Calculated properties

Crystal & Method & Valence band offset of CaTe with respect to Te2SO7 [eV] & Conduction band offset of CaTe with respect to Te2SO7 [eV] \\
\hline
CaTe(100)/Te2SO7(010) heterojunction & r2SCAN+rVV10 with HSE06 band edges & 4.55 & 1.75 \\